Simulation summary

According to LDA, MoPtSe2Te2 in P-6m2 has a cell volume (Z = 1) of 128.7 Å³. According to MACE-MPA-0+D3(BJ) (machine-learned potential), CaMg2Sb2 in P-3m1 has a conventional cell volume (Z = 1) of 137.7 Å³. At the PBE level, NdNiP in P63/mmc shows a cell volume V of 220.2 Å³ and a number of formula units Z of 4. At the HSE06 level, AuSc2Si2Zn in P-6m2 (remark: doubtful: it relaxed to a cell whose proportions differ from the given one's by over 8%) shows a volume of the unit cell (6 atoms) of 106.1 Å³. At the r2SCAN level, KS16V10 in P2/c shows a unit cell volume (Z = 2) of 1015 Å³. According to PET-MAD-S 1.6 (machine-learned potential), GaH2S2Y in Pmm2 has a unit-cell volume of 82.78 Å³, a number of atoms in the cell of 6 and a volume per atom of 13.80 Å³. According to MACE-MPA-0 (machine-learned potential), γ-CuTi in P4/nmm has a unit cell volume (Z = 2) of 57.64 Å³. According to PBEsol, gamma-O2Te has a unit cell volume of 181.7 Å³ and a number of formula units Z of 4. At the HSE06 level, BeGa2GeN4 in Pmn21 shows a conventional cell volume (Z = 2) of 163.8 Å³. At the PBEsol level, GeSnTe2 in R-3m shows a unit cell volume (hexagonal axes) of 339.9 Å³ and a number of formula units Z of 3. At the PBEsol level, Al4Au4Se7Te in Pm shows a cell volume V of 412.6 Å³ and a number of formula units Z of 1. At the rev-vdW-DF2 level, Br4Cs5I in C2/m shows a conventional cell volume of 813.0 Å³ and a number of atoms in the cell of 20. At the r2SCAN level, In3Sc3Se8Sn in R-3m shows a volume of the unit cell (hexagonal axes) of 1217 Å³ and a number of formula units Z of 3. At the PBEsol level, AsBi2SbTi4 in P2/m shows a unit-cell volume of 166.5 Å³ and a number of formula units Z of 1. At the LDA level, OSn in Cmc21 shows a cell volume of 269.7 Å³ and a number of formula units Z of 8. According to r2SCAN, La3Mg2Al in P-3m1 has a conventional cell volume of 179.7 Å³ and a number of atoms in the cell of 6. At the PBEsol level, AsBaCoO6 in P312 shows a cell volume (9 atoms) of 119.4 Å³. According to r2SCAN, In4Pt4Y in P63/mmc has a unit-cell volume of 362.5 Å³, a number of formula units Z of 2 and a volume per atom of 20.14 Å³. According to SevenNet-0 (machine-learned potential), Lu2PdPtP2 in Cm has a cell volume V of 219.7 Å³ and a number of formula units Z of 2. At the HSE06+D3(BJ) level, Cl3Hg2I in Pmm2 (remark: doubtful: it relaxed to a cell whose proportions differ from the given one's by over 8%) shows a unit cell volume (6 atoms) of 178.6 Å³. At the r2SCAN level, C2InSTi4 in P-6m2 shows a unit cell volume of 110.0 Å³ and a number of formula units Z of 1. At the LAK level, Ru5Ti in P-62m shows a volume of the unit cell of 86.69 Å³ and a number of formula units Z of 1. According to r2SCAN, CaZnTeO5 in C2/c has a volume of the unit cell of 414.6 Å³ and a number of atoms in the cell of 32. According to PBE, FeNi3O4 in Pm-3m (remark: not the ground state) has a unit cell volume of 76.87 Å³ and a number of atoms in the cell of 8.